Simulation summary

## Mg8Ni15RhO24 in Cm, monoclinic
r2SCAN+U results
conventional cell volume: 895.7 Å³
number of atoms in the cell: 96

## Cu3PSe3S in Cm, monoclinic
HSEsol results
unit-cell volume (Z = 2): 307.0 Å³

## In4AsSb3 in P-4m2, tetragonal
DFT (r2SCAN) results
cell volume: 268.2 Å³
number of formula units Z: 1

## LaLuSe3 in P2_1/m, monoclinic
MACE-MPA-0+D3(BJ) (machine-learned potential) results
remark: doubtful: it relaxed to a cell whose proportions differ from the given one's by over 8%
cell volume (10 atoms): 275.8 Å³